formula  space group  method  result
CsInS2  I4/mcm  r²SCAN  volume of the conventional unit cell 490.9 Å³; number of atoms in the cell 16; volume per atom 30.68 Å³
FGdO15Zr7  P1  r²SCAN  volume of the conventional unit cell (24 atoms) 281.5 Å³